According to r2SCAN meta-GGA, Ni$_{7}$Ga (I4/mmm, tetragonal) (using the Fe$_{7}$Ga cell parameters) has a net spin moment of 0.40 μB per atom.

According to r²SCAN+rVV10, SnB$_{6}$Se$_{8}$ (P$\bar{3}$m1, trigonal) has a net spin moment of 0.00 μB per atom.

At the r2SCAN meta-GGA level, W$_{2}$MoSi$_{3}$ (P4/nmm, tetragonal) shows a net spin moment of 0.00 μB per atom.

At the r2SCAN meta-GGA level, Ra$_{2}$ScReO$_{6}$ (Fm$\bar{3}$m, cubic) shows a net spin moment of 0.00 μB per atom.

According to r2SCAN meta-GGA, Cu3Ga (Fm-3m) has a net spin moment of 0.00 μB per atom.

At the r2SCAN meta-GGA level, SrZrCu4Al2 (P-6m2) shows a net spin moment of 0.06 μB per atom.

According to r2SCAN meta-GGA, InTiO (P321, trigonal) (remark: the magnetic order is undecided) has a net spin moment of 0.05 μB per atom.

At the r2SCAN meta-GGA level, NiRhAu$_{2}$ (P4mm, tetragonal) shows a net spin moment of 0.46 μB per atom.